DFT results

With DD-r2SCANH with spin-orbit coupling, we obtain for Ag2CdO(CO3) in Pmn21 a DD-r2SCANH minimum direct gap minus fundamental gap of 0.08 eV.
With r2SCAN+U, we obtain for KCoVO4 in Cc, #9 a volumetric mass density of 3.10 g/cm³.
With DFT (r2SCAN), we obtain for NpZrC2 in P4/nmm a calculated bandgap energy of 0.00 eV.
Calculations on ordered Na0.75Li0.25Br in Pm-3m, #221 with DFT-PBE yield an E_f of -1.62 eV per atom.
Calculations on MgZrOsSn in F-43m with DFT (r2SCAN) yield a volumetric mass density of 9.87 g/cm³, a formation energy with respect to competing phases of 115 meV per atom and a cohesion energy of 5.00 eV per atom.
With HSE06+D3, we obtain for Cs2Te in Pnma, #62 an atomic volume of 45.8 A^3/atom.
Calculations on a 2D slab of ZrMoSe2Te2 in Pm, #6 (2 layers thick) with rev-vdW-DF2 (remark: doubtful) yield an energy of cleavage of 0.39 J/m^2.
With r2SCAN+rVV10, we obtain for InOI in Pmmn a highest hole effective mass in any crystal direction of 45.2 m0, a VB1–VB2 splitting at the VBM of 0.15 eV, a smallest vertical gap to the next band up among states near the conduction band edge of 2.07 eV, a minimum splitting between the top two valence bands near the VBM of 0.00 eV and a mean in-plane effective mass of electrons m_e* of 0.24 m0.